Crystal & Space group & Functional & E$_{hull}$ [meV per atom] & Mass density [g/cm^3] \\
\hline
NiMn2Cl6 & C2/m & r2SCAN+U+rVV10 & 10 & 3.22 \\